r²SCAN+rVV10 predicts that I41/amd Sn(100)/Ibam SiS2(010) has a shortest distance across of 3.66 Å and an interface dipole of 0.08 eV. r²SCAN+rVV10 gives I-42d ZnSiAs2(100)/F-43m GaP(100), coincidence cell 2 a shortest distance across of 2.30 Å and an interface dipole of -0.40 eV. r²SCAN+rVV10 gives C2/c Pd5B2(100)/Pmc21 AlInN2(010) [wurtzite (10-10)] a shortest distance across of 1.38 Å and an interface dipole of 0.42 eV. r²SCAN+rVV10 gives P41212 SiO2(100)/P3121 GeO2(10-11) a shortest distance across of 1.61 Å. r²SCAN+rVV10 gives Fm-3m VN(100)/Cm AlGa3N4(010) [wurtzite (11-20)] a shortest distance across of 1.94 Å and an interface dipole of -0.68 eV. r²SCAN+rVV10 predicts that F-43m GaSb(100)/I-42d CuAlTe2(001), coincidence cell 2 has a shortest distance across of 2.51 Å. r²SCAN+rVV10 predicts that Pn-3m Cu2O(110) on F-43m ZnTe(110) has a shortest distance across of 1.98 Å and an interface dipole of -0.27 eV. r²SCAN+rVV10 gives Fm-3m Au(111)/Pnma YF3(010) a shortest distance across of 2.68 Å and an interface dipole of 0.40 eV. r²SCAN+rVV10 predicts that P-3m1 CaMg2Bi2(10-11) on P3121 GeO2(10-10) has a shortest distance across of 1.93 Å. r²SCAN+rVV10 gives Fm-3m YH2(111)/Pnma GeS(100) a shortest distance across of 2.51 Å and an interface dipole of -0.715 eV. r²SCAN+rVV10 predicts that C2/m NbAs2(001)/P31c Si3N4(10-10) has a shortest distance across of 2.03 Å and an interface dipole of -0.200 eV. r²SCAN+rVV10 predicts that Fm-3m Pt(111) on P42/nmc HfO2(100), fit 4 has a shortest distance across of 2.07 Å and an interface dipole of 1.59 eV.